Calculated properties

Task: estimate the r²SCAN result for Ru2CoNi2 (C2/m) (remark: another spin order may be lower).
Answer: total magnetic moment 3.72 μB per formula unit

Task: estimate the HSE06 result for trigonal Ca₇MgV₄O₁₂ (P3m1, #156).
Answer: total magnetic moment 0.00 μB per formula unit

Task: estimate the vdW-DF2 result for RuFe3Zn4 (P4/mmm) (remark: another spin order may be lower).
Answer: total magnetic moment 7.69 μB per formula unit

Q: What does r2SCAN+rVV10 give for SO2 (Aea2)?
A: The total magnetic moment is 0.00 μB per formula unit.

Task: estimate the GGA-PBEsol result for hexagonal SnTaS₂ (P6₃/mmc, #194).
Answer: total magnetic moment 0.00 μB per formula unit

Q: What does r2SCAN+U+rVV10 give for tetragonal Co₂ClF₃ (P4₂/m, #84)?
A: The total magnetic moment is 0.00 μB per formula unit.

Task: estimate the r²SCAN result for kesterite Ag₂ZnSnTe₄.
Answer: total magnetic moment 0.00 μB per formula unit

Q: What does r2SCAN+rVV10 give for tetragonal Y₂SiTe (I4₁/amd, #141)?
A: The total magnetic moment is 0.00 μB per formula unit.

Q: What does r²SCAN give for tetragonal La₅Pd₂Sn (I4/mcm, #140)?
A: The total magnetic moment is 0.76 μB per formula unit.

Task: estimate the GGA-PBEsol result for tetragonal Co₅Pd₄ (I4/mmm, #139) (remark: another spin order may be lower).
Answer: total magnetic moment 10.28 μB per formula unit

Q: What does r2SCAN+rVV10 give for orthorhombic LaIBr₂ (Cmcm, #63)?
A: The total magnetic moment is 0.00 μB per formula unit.

Q: What does PBE+U give for monoclinic Ba₃Cr₂Si₄O₁₄ (C2, #5) (remark: another spin order may be lower)?
A: The total magnetic moment is 6.00 μB per formula unit.

Q: What does GGA-PBE give for Ni4SiPd3 (Pm) (remark: another spin order may be lower)?
A: The total magnetic moment is 1.14 μB per formula unit.

Q: What does r2SCAN+rVV10 give for orthorhombic Sc₄Ge₇Cl (Cmcm, #63)?
A: The total magnetic moment is 0.00 μB per formula unit.

Task: estimate the r²SCAN result for rhombohedral Re₃GeAs₆ (R-3m, #166).
Answer: total magnetic moment 0.00 μB per formula unit

Q: What does r²SCAN give for rhombohedral SrSn₃ (R-3m, #166)?
A: The total magnetic moment is 0.00 μB per formula unit.

Task: estimate the r²SCAN result for orthorhombic Na₂PtO₂F₂ (Pbam, #55).
Answer: total magnetic moment 0.00 μB per formula unit

Task: estimate the r²SCAN result for PrFe4As12 (Im-3) (remark: 4f moments left out; the magnetic order is undecided).
Answer: total magnetic moment 0.95 μB per formula unit

Q: What does r²SCAN give for cubic Cu₂Cr₃IrSe₈ (P4₃32, #212)?
A: The total magnetic moment is 7.86 μB per formula unit.

Task: estimate the r²SCAN result for orthorhombic PaPt₂Ga (Pnma, #62).
Answer: total magnetic moment 0.00 μB per formula unit

Task: estimate the r²SCAN result for rhombohedral ZnCuSn₂O₆ (R3, #146) (remark: another spin order may be lower).
Answer: total magnetic moment 1.0 μB per formula unit

Task: estimate the r²SCAN result for BiAsO4 (I41/amd).
Answer: total magnetic moment 0.00 μB per formula unit

Q: What does r²SCAN give for tetragonal TiFe₂Co₄Al (P4/mmm, #123)?
A: The total magnetic moment is 10.83 μB per formula unit.

Task: estimate the GGA-PBEsol result for tetragonal Sc₄Ir₃Sn (P4/mmm, #123).
Answer: total magnetic moment 0.00 μB per formula unit